compound & symmetry & system & functional & remark & result \\
\hline
MgAg6Al5 & Cmmm & - & r2SCAN & - & shear modulus 19.1 GPa; Young's modulus of elasticity 53.7 GPa; Poisson ratio 0.40; mass density 6.72 g/cm3; bulk modulus 93.4 GPa; elastic anisotropy index Aᵁ 0.73 \\
SbAsTe3 & C2/m & - & r2SCAN+rVV10 & - & ΔE(VB1–VB2) 0.37 eV \\
Sc2HfSi2 & P4/mbm & - & r2SCAN & - & bare Drude plasma energy 3.11 eV; unscreened plasma energy (minimum over polarisation directions) 3.01 eV; lowest plasmon excitation energy 16.45 eV; α$_{s}$ (opaque sample) 49 %; VLT (10 nm film) 31 %; width of the hyperbolic region 0.00 eV \\
RuAgBrCl$_{6}$ & P1 & - & r2SCAN+rVV10 & - & energy above the ground-state hull 62 meV per atom; energy of cohesion 2.71 eV per atom; mass density 3.31 g/cm3 \\
glassy Te-Ge-Si (26 at.% Ge and 23 at.% Si, balance Te) & - & - & r2SCAN+rVV10 & a learned potential made the glass; this method failed its lab check; its conductivities tend to be low & vibrational thermal conductivity at 100 K in the Allen–Feldman model 0.127 W/mK; vibrational thermal conductivity at 150 K in the Allen–Feldman model 0.133 W/mK; vibrational thermal conductivity at 200 K in the Allen–Feldman model 0.136 W/mK; vibrational thermal conductivity at 250 K in the Allen–Feldman model 0.138 W/mK; vibrational thermal conductivity at 400 K in the Allen–Feldman model 0.139 W/mK; vibrational thermal conductivity at 500 K in the Allen–Feldman model 0.140 W/mK \\
Cu2SiSe1.5S1.5 & Cc & random alloy & HSE06 & - & calculated E$_{g}$ (with SOC) 1.87 eV; calculated bowing parameter b of the energy gap 0.20 eV \\
CaTi(PO$_4$)$_2$ & C2/m, #12 & - & HSE06 & - & calculated minimum direct band gap 4.08 eV; calculated E$_{g}$ (with SOC) 4.08 eV \\
Ba2VSe4 & P21/m & at 300 K & r2SCAN+rVV10 & - & κ$_{lat}$ (a axis) 0.93 W/mK; κ$_{L}$,b 1.1 W/mK; lattice part of the thermal conductivity along c 1.1 W/mK \\
SnRbF$_{3}$ & Pnma & (001) surface & r2SCAN & - & surface energy per unit area 0.11 J m⁻² \\
Ga$_{2}$Au$_{2}$Ca & I4/mmm & - & r2SCAN & - & L* 89; a* coordinate in CIELAB color space -2; CIELAB b* 8; chroma (C*$_{ab}$) 8 \\
Sn$_{2}$Ge$_{3}$O$_{8}$ & C2/m & in the unit cell of Zn$_{2}$Ge$_{3}$O$_{8}$ & HSE06 & - & calculated energy band gap 2.65 eV \\
Ni2In-type SrF2 & P63/mmc & - & r2SCAN & - & occupation n_2p per F atom 5.8; centroid of the occupied F 2p PDOS (E$_{VBM}$ = 0) -1.63 eV \\
OsP$_{3}$O$_{9}$ & P$\bar{1}$ & - & r2SCAN & - & average Bader volume per Os atom 13.5 Å3; average Bader volume per P atom 2.9 Å3; average Bader volume per O atom 15.7 Å3 \\
ScZnLa$_{2}$S$_{5}$ & Cmc2$_{1}$ & - & HSE06 & - & calculated energy band gap 0.00 eV \\
UMnLi$_{2}$Se$_{4}$ & P2/m & - & r2SCAN & - & average Bader volume per Li atom 4.0 Å3; average Bader volume per Mn atom 12.9 Å3; average Bader volume per U atom 20.3 Å3; average Bader volume per Se atom 33.8 Å3 \\
Ga$_{2}$CaO$_{4}$ & P2$_{1}$/c & - & HSE06 & - & formation energy -2.32 eV per atom \\